Within r2SCAN+rVV10, CsOsTeO6 [No. 91] is found to have a total spin moment per formula unit of 3.00 μB. Ca2InAl3P4 [No. 156] was studied in r²SCAN, where its total spin moment equals 0.00 μB/formula unit. V4S7 [No. 147] was studied in r²SCAN (remark: the magnetic order is undecided), where its magnetic moment equals 6.00 μB per formula unit. FeIr3 [No. 166] was studied in TM (remark: another spin order may be lower), where its magnetic moment equals 3.25 μB per formula unit. SrMnSO2 [No. 123] was studied in GGA-PBE (remark: not the ground state), where its total spin moment equals 3.33 μB per formula unit. Within GGA-PBEsol, AlV3O6 [No. 8] (remark: another spin order may be lower) is found to have a magnetic moment per formula unit of 5.45 μB. Within HSE, Lu2(CN2)3 [No. 167] is found to have a magnetic moment of 0.00 μB per formula unit. Within HSE, HfVF6 [No. 225] (remark: other calculations of this phase find no net moment) is found to have a net moment m per formula unit of 3.00 μB. SmCuS2 [No. 14] was studied in r²SCAN (remark: 4f moments left out), where its total spin moment per formula unit equals 0.00 μB. Fe3Ge [No. 221] was studied in GGA-PBEsol, where its total spin moment equals 6.27 μB/formula unit. Within r²SCAN, Cs2Hg3Sb [Fmmm] is found to have a net magnetic moment of 0.00 μB/formula unit. Within r²SCAN, La2UO6 [Immm] is found to have a net magnetic moment of 0.00 μB/formula unit. Within r²SCAN, Cs3SrTlSn3 [No. 36] is found to have a net magnetic moment of 0.00 μB/formula unit. Within GGA-PBEsol, EuSn2 [No. 164] (remark: another spin order may be lower) is found to have a total magnetic moment per formula unit of 6.99 μB. Within r2SCAN+rVV10, K3ScPu2S6 [No. 12] is found to have a magnetic moment of 0.00 μB/formula unit. Within r2SCAN+U+rVV10, K3Fe2Cl8 [No. 2] is found to have a magnetic moment per formula unit of 0.00 μB. Within HSEsol, KMgSb [No. 129] is found to have a total spin moment per formula unit of 0.00 μB. Ni7Pd9 [No. 139] was studied in HISS (remark: doubtful: it relaxed to a cell whose proportions differ from the given one's by over 8%; another spin order may be lower), where its total spin moment equals 2.81 μB per formula unit. Within r²SCAN, Ti2Rh5Sn [No. 55] is found to have a total magnetic moment per formula unit of 0.00 μB. Within r²SCAN, Mg2SnSeI4 [No. 63] is found to have a net moment m per formula unit of 0.00 μB. Zn2Cr3O8 [No. 12] was studied in r²SCAN (remark: another spin order may be lower), where its net magnetic moment equals 6.00 μB/formula unit. Within r2SCAN+rVV10, Cs3CeSb2Te6 [No. 12] is found to have a net magnetic moment of 0.00 μB per formula unit. Sn3SbAs [No. 194] was studied in r2SCAN+rVV10, where its net moment per formula unit equals 0.00 μB. Within r²SCAN, rhombohedral BaTiO3 is found to have a total magnetic moment of 0.00 μB per formula unit. ErNbMo2 [No. 10] was studied in r²SCAN (remark: another spin order may be lower), where its total spin moment equals 3.09 μB/formula unit. Within r²SCAN, YIr2BeB2 [Cmmm] is found to have a net moment m per formula unit of 0.00 μB. Within r2SCAN+rVV10, NaTaOCl4 [No. 5] is found to have a net moment m per formula unit of 0.00 μB. CaMo [Cmcm] was studied in r²SCAN, where its net magnetic moment equals 0.01 μB per formula unit. Within r²SCAN, Lu2Au2Al [No. 127] is found to have a net magnetic moment of 0.00 μB per formula unit. K4Na2MnCl8 [No. 139] was studied in PBE+rVV10L+U (remark: another spin order may be lower), where its total magnetic moment per formula unit equals 5.00 μB. BaMnIn3 [Pm-3m] was studied in HSE (remark: other calculations of this phase find no net moment), where its total magnetic moment equals 2.46 μB per formula unit. Bi4Te5S [No. 8] was studied in HSE06+D3, where its magnetic moment equals 0.00 μB/formula unit.